Computed values

compound & symmetry & method & interband imaginary permittivity ε″ at 0.5 eV & interband imaginary permittivity ε″ at 0.75 eV & interband imaginary permittivity ε″ at 1 eV & interband imaginary permittivity ε″ at 1.25 eV & interband imaginary permittivity ε″ at 1.5 eV & interband imaginary permittivity ε″ at 2 eV \\
\hline
Y$_3$Al$_3$Sn$_2$ & No. 63 & r2SCAN meta-GGA & 60 & 49 & 32 & 26 & 20 & 20 \\